When rhombohedral Cs4BeP2 in No. 166 is calculated with BEEF-vdW, the volume of the unit cell (hexagonal axes) is 898.1 Å³ and the number of atoms in the cell is 21.